First-principles data

triclinic MoVS₃Se (space group P1, #1), niobium-on-molybdenum substitution (next to 4 S and 2 Se), 1 in 4
functional: vdW-DF
remark: doubtful: it includes the strain energy of another functional's geometry
substitution energy: -0.83 eV

orthorhombic SrSnO₃ (strontium tin oxide) (space group Imma, #74), potassium-on-strontium substitution, 1 in 6
functional: HSE06
remark: doubtful: it includes the strain energy of another functional's geometry
substitution energy: 5.74 eV

orthorhombic Ti₂TaNbC₄ (titanium tantalum niobium carbide) (space group Pmmm, #47), boron-on-carbon substitution (next to 2 Ta and 4 Ti), 1 in 16
functional: PBEsol
substitution energy: 0.64 eV

cubic CmO₂ (space group Fm3̄m, #225), yttrium-on-Cm substitution, 1 in 8
functional: r2SCAN
substitution energy: -0.24 eV

trigonal ScZrN (scandium zirconium nitride) (space group P3m1, #156), carbon-on-nitrogen substitution, 1 in 9
functional: LDA
remark: doubtful: it includes the strain energy of another functional's geometry
substitution energy: 2.92 eV

tetragonal MgSn₇O₈ (magnesium tin oxide) (space group I4mm, #107), aluminum-on-tin substitution (site 4 of 7), 1 in 14
functional: r²SCAN+D3(BJ)
remark: doubtful
substitution energy: -1.28 eV

orthorhombic MgVO₃ (magnesium vanadium oxide) (space group Cmcm, #63), scandium-on-vanadium substitution, 1 in 8
functional: r2SCAN
remark: doubtful: the cell's symmetry or starting geometry may have kept it from a lower structure
substitution energy: -1.01 eV

tetragonal Ta-Mo compound Ta₂Mo₃ (space group I4/mmm, #139), rhenium-on-molybdenum substitution (14-fold site), 1 in 15
functional: r2SCAN
substitution energy: -0.48 eV

hexagonal Pt-Zn-Al compound PtZn₂Al (space group P6₃/mmc, #194), silicon-on-aluminum substitution, 1 in 8
functional: PET-MAD-S 1.6 (machine-learned potential)
substitution energy: 0.69 eV

monoclinic In₅Al₂As₄Sb₃ (space group Cm, #8), zinc-on-aluminum substitution (next to 3 As and 1 Sb), 1 in 6
functional: LDA
remark: doubtful: it includes the strain energy of another functional's geometry
substitution energy: 0.60 eV

rhombohedral GaS (gallium sulfide) (space group R3̄m, #166), bismuth-on-sulfur substitution, 1 in 26
functional: rVV10
substitution energy: 2.71 eV

Sr2Pt6BSb (space group R-3m), Al substituting for B, 1 in 4
functional: BEEF-vdW
remark: doubtful: it includes the strain energy of another functional's geometry
substitution energy: 0.50 eV

tetragonal Y-Mn-Pt compound YMnPt₆ (space group P4/mmm, #123), copper-on-platinum substitution (next to 4 Mn and 8 Pt), 1 in 24
functional: HSE06
substitution energy: 0.32 eV

Sc4Se3S (space group Cmmm), P substituting for Se (site 2 of 2), 1 in 12
functional: PBEsol
substitution energy: -0.19 eV

AcAlS3 (space group C2/m), As substituting for S (next to 2 Al), 1 in 18
functional: HSE06
remark: doubtful: it includes the strain energy of another functional's geometry
substitution energy: 2.80 eV

tetragonal Mo-Pt-Cu compound MoPt₂Cu (space group P4/mmm, #123), rhenium-on-molybdenum substitution, 1 in 8
functional: HSE06
substitution energy: 0.29 eV

monoclinic Pb₄SnS₅ (lead tin sulfide) (space group C2/m, #12), chlorine-on-sulfur substitution (next to 5 Pb and 1 Sn), 1 in 15
functional: PET-MAD-S 1.6 (machine-learned potential)
substitution energy: -0.45 eV

rhombohedral Na₂TcI₆ (sodium technetium iodide) (space group R3̄, #148), bromine-on-iodine substitution, 1 in 24
functional: r²SCAN+rVV10
substitution energy: -0.42 eV

monoclinic Mg₂C₃ (magnesium carbide) (space group P2₁/c, #14), chlorine-on-carbon substitution (2-fold site), 1 in 18
functional: PBEsol
substitution energy: 4.49 eV

tetragonal SrRhAl₄Si₂ (strontium rhodium aluminum silicide) (space group P4/mmm, #123), gallium-on-aluminum substitution, 1 in 16
functional: PBEsol
substitution energy: 0.25 eV

tetragonal La₂Ir₃CoSi₄ (lanthanum iridium cobalt silicide) (space group P4̄m2, #115), zirconium-on-lanthanum substitution, 1 in 6
functional: MACE-MPA-0 (machine-learned potential)
substitution energy: 0.73 eV

fergusonite LuNbO₄ (space group C2/c, #15), gadolinium-on-lutetium substitution, 1 in 4
functional: MACE-MPA-0 (machine-learned potential)
substitution energy: 0.42 eV

monoclinic Sr-La-Cu compound Sr₂LaCu₉ (space group C2/m, #12), lithium-on-copper substitution (site 3 of 3), 1 in 27
functional: r²SCAN+SOC
remark: doubtful: it includes the strain energy of another functional's geometry
substitution energy: 0.21 eV

monoclinic Pd₇InSb₂As₂ (space group C2/m, #12), gallium-on-arsenic substitution, 1 in 8
functional: optB88-vdW
remark: doubtful: it includes the strain energy of another functional's geometry
substitution energy: 0.11 eV